{"compound": "ZrRhAl", "space_group": "P-62m", "method": "PET-OMAD-S (machine-learned potential)", "formation enthalpy [eV/atom]": -0.87}
{"compound": "Ge3As4", "space_group": "Fd-3m", "method": "r2SCAN", "formation enthalpy [eV/atom]": 0.26}
{"compound": "Mg2Ti6Zn", "space_group": "I4/mmm", "system": "spin-orbit: if heavy", "method": "r2SCAN with the coupling to phonons", "linear specific heat coefficient γel (r2SCAN, incl. any SOC correction) [mJ/(mol K²)]": 28.37}
{"compound": "TlCoNbSe3", "space_group": "P21/m", "method": "r2SCAN", "volume [A^3/atom]": 23.3}